Computed values

NbFeNi2 (space group #139)
functional: r2SCAN+SOC
magnetocrystalline anisotropy K: 0.24 MJ/m³
anisotropy energy E_ani: 0.075 meV per magnetic atom
anisotropy field: 1.2 T
hardness parameter κ: 1.07
theoretical limit of the magnetic energy product (BH)_max: 52 kJ/m³
spin-only saturation magnetization μ₀M_s: 0.51 T

Mn3Ni3As2P (space group #189)
functional: r2SCAN+SOC
magnetocrystalline anisotropy K: 0.41 MJ/m³
anisotropy energy E_ani: 0.10 meV per magnetic atom

NiPdAu (space group #129)
functional: r2SCAN+SOC
magnetocrystalline anisotropy K: -0.61 MJ/m³
anisotropy energy E_ani: -0.17 meV per magnetic atom
spin-only saturation magnetization μ₀M_s: 0.26 T

ZrMnZn17 (space group #160)
functional: r2SCAN+SOC
magnetocrystalline anisotropy K: -0.020 MJ/m³
anisotropy energy E_ani: -0.035 meV per magnetic atom
spin-only saturation magnetization μ₀M_s: 0.17 T